According to r2SCAN+rVV10, Sn2Te5 (space group C2/m, monoclinic) has an electron mass (at 15° from the normal to the bc plane) of 0.082 m_e, an electron mass (along b) of 0.26 m_e and an electron mass (at 15° from c) of 0.45 m_e.
According to DFT (r2SCAN), RaPb3O4 (space group P-62c) has an electron mass (in the ab plane) of 0.30 m_e and an electron mass (along c) of 0.75 m_e.
At the r2SCAN+rVV10 level, TeSe2 (space group P-3m1, trigonal) shows an electron mass (in the ab plane) of 0.098 m_e and an electron mass (along c) of 0.10 m_e.
At the DFT (r2SCAN) level, RhRbF4 (space group I4/mcm, tetragonal) shows an electron mass (in the ab plane) of 2.3 m_e.
At the r2SCAN+rVV10 level, Ho3TbLi4Te8 (space group R-3m, rhombohedral) shows an electron mass (in the ab plane) of 0.37 m_e and an electron mass (along c) of 0.50 m_e.
At the r2SCAN+U level, CsBa2Mn2F11 (space group I4/mmm) shows an electron mass (in the ab plane) of 5.2 m_e.
At the DFT (r2SCAN) level, BaZrF6 (space group R-3) shows an electron mass (in the ab plane) of 5.5 m_e and an electron mass (along c) of 5.0 m_e.
At the DFT (r2SCAN) level, rhombohedral LaGaO3 (space group R-3c) shows an electron mass (in the ab plane) of 0.57 m_e and an electron mass (along c) of 0.38 m_e.
At the r2SCAN+U level, CrSrNaF6 (space group P2_1/c, monoclinic) shows an electron mass (at 16° from a) of 4.3 m_e, an electron mass (at 16° from the normal to the ab plane) of 13 m_e and an electron mass (along b) of 27 m_e.
According to r2SCAN+rVV10, RbNbCl6 (space group R-3) has an electron mass (in the ab plane) of 3.7 m_e and an electron mass (along c) of 4.2 m_e.
According to DFT (r2SCAN), MnSr2N3 (space group P-1, triclinic) has an electron mass (at 17° from the normal to the ac plane) of 1.1 m_e, an electron mass (at 10° from a) of 3.4 m_e and an electron mass (at 5° from the normal to the ab plane) of 6.2 m_e.
According to r2SCAN+U, Cu3Co(OH)6Cl2 (space group P21) has an electron mass (at 15° from a) of 6.4 m_e and an electron mass (at 15° from the normal to the ab plane) of 34 m_e.